crystal & space group & method & enthalpy of formation [eV per atom] \\
\hline
CaPd4Ag & F-43m & r2SCAN meta-GGA & -0.4 \\
BaMg₃Ag₂ & #12 & r2SCAN meta-GGA & -0.2 \\
Ag₅SbSe₅ & #12 & r2SCAN meta-GGA & -0.1 \\
HfTi₂AlN & #63 & r2SCAN meta-GGA & -1.1 \\